When L21 Fe2VSn is calculated with r²SCAN, the energy above hull (E_hull) is 142 meV/atom, the atomisation energy per atom is 4.27 eV/atom, the Fermi-level density of states is 0.48 per eV per atom, the bare Sommerfeld coefficient is 4.52 mJ/(mol K²), the density is 8.49 g cm⁻³ and the ΔEf with SOC is 0.044 eV/atom.

When Ga5Al2 (C2/c) is calculated with r²SCAN, the energy above hull (E_hull) is 112 meV/atom, the atomisation energy per atom is 2.94 eV/atom, the Fermi-level density of states is 0.35 per eV per atom, the bare Sommerfeld coefficient is 5.74 mJ/(mol K²) and the density is 5.34 g cm⁻³.

When RhAu2Zn2 (Cmmm) is calculated with r²SCAN, the energy above hull (E_hull) is 26 meV/atom, the atomisation energy per atom is 3.34 eV/atom, the Fermi-level density of states is 0.23 per eV per atom, the bare Sommerfeld coefficient is 2.75 mJ/(mol K²), the density is 13.44 g cm⁻³ and the ΔEf with SOC is -0.299 eV/atom.

When Mg2PdPt5 (Pbam) is calculated with r²SCAN, the energy above hull (E_hull) is 1 meV/atom, the atomisation energy per atom is 5.09 eV/atom, the Fermi-level density of states is 1.03 per eV per atom, the bare Sommerfeld coefficient is 19.52 mJ/(mol K²), the density is 15.47 g cm⁻³ and the ΔEf with SOC is -0.576 eV/atom.

When Fe2RhAl3 (P4/mmm) is calculated with r²SCAN, the energy above hull (E_hull) is 47 meV/atom, the atomisation energy per atom is 4.76 eV/atom, the Fermi-level density of states is 0.41 per eV per atom, the bare Sommerfeld coefficient is 5.82 mJ/(mol K²) and the density is 6.38 g cm⁻³.

When LaMnS3 (Pnma) is calculated with r²SCAN, the energy above hull (E_hull) is 40 meV/atom, the atomisation energy per atom is 4.90 eV/atom, the Fermi-level density of states is 0.09 per eV per atom, the bare Sommerfeld coefficient is 1.10 mJ/(mol K²) and the density is 4.74 g cm⁻³.

When Y2ScInN (P4/mmm) is calculated with r²SCAN, the energy above hull (E_hull) is 23 meV/atom, the atomisation energy per atom is 5.08 eV/atom, the Fermi-level density of states is 0.46 per eV per atom, the bare Sommerfeld coefficient is 5.45 mJ/(mol K²) and the density is 5.62 g cm⁻³.

We ran r²SCAN on Rb3Cu2InF9 (C2/m) and found that its energy above hull (E_hull) is 36 meV/atom, its atomisation energy per atom is 3.89 eV/atom, its Fermi-level density of states is 0.09 per eV per atom, its bare Sommerfeld coefficient is 3.1 mJ/(mol K²) and its density is 4.88 g cm⁻³.

When CoRhAsO6 (P-31c) is calculated with r2SCAN+U, the energy above hull (E_hull) is 78 meV/atom, the Fermi-level density of states is 0.04 per eV per atom, the bare Sommerfeld coefficient is 0.90 mJ/(mol K²) and the density is 6.00 g cm⁻³.

When Ni4Pt5Ag (P4/mmm) is calculated with r²SCAN, the energy above hull (E_hull) is 16 meV/atom, the atomisation energy per atom is 5.09 eV/atom, the Fermi-level density of states is 0.85 per eV per atom, the bare Sommerfeld coefficient is 20.0 mJ/(mol K²), the density is 15.93 g cm⁻³ and the ΔEf with SOC is -0.095 eV/atom.

We ran r²SCAN on La4Ge5Si2 (P2/m) and found that its energy above hull (E_hull) is 24 meV/atom, its atomisation energy per atom is 4.83 eV/atom, its Fermi-level density of states is 0.40 per eV per atom, its bare Sommerfeld coefficient is 10.4 mJ/(mol K²) and its density is 6.17 g cm⁻³.

When YNi2As2 (P4/nmm) is calculated with r²SCAN, the energy above hull (E_hull) is 47 meV/atom, the atomisation energy per atom is 4.68 eV/atom, the Fermi-level density of states is 0.33 per eV per atom, the bare Sommerfeld coefficient is 3.95 mJ/(mol K²) and the density is 7.44 g cm⁻³.